{"formula": "Ga3AlAs3Sb", "sg": "R3m, no. 160", "xc": "HSE06", "unit cell volume (hexagonal axes, 24 atoms) [Å³]": 585.9}
{"formula": "Pb2SnGeCl8", "sg": "P2/m, no. 10", "xc": "PBEsol", "unit cell volume [Å³]": 311.8, "number of formula units Z": 1, "volume per atom [Å³]": 25.99}
{"formula": "SrAl4", "sg": "I4/mmm", "xc": "PET-MAD-S 1.6 (machine-learned potential)", "unit cell volume [Å³]": 221.9, "number of formula units Z": 2, "volume per atom [Å³]": 22.19}
{"formula": "KZnP", "sg": "P63/mmc, no. 194", "xc": "r2SCAN", "unit cell volume (Z = 2) [Å³]": 145.0, "volume per atom [Å³]": 24.16}
{"formula": "Sr4Hf3O10", "sg": "I4/mmm", "xc": "r2SCAN", "unit cell volume (34 atoms) [Å³]": 492.3}
{"formula": "FeMo", "sg": "P4/nmm", "xc": "r2SCAN", "remark": "not the ground state", "unit cell volume [Å³]": 55.34, "number of atoms in the cell": 4}
{"formula": "BaMnSb2", "sg": "I4/mmm, no. 139", "xc": "SevenNet-0 (machine-learned potential)", "unit cell volume (Z = 4) [Å³]": 496.9}
{"formula": "CaTeO3", "sg": "P21/c, no. 14", "xc": "r2SCAN+rVV10", "unit cell volume [Å³]": 987.0, "number of atoms in the cell": 60, "volume per atom [Å³]": 16.45}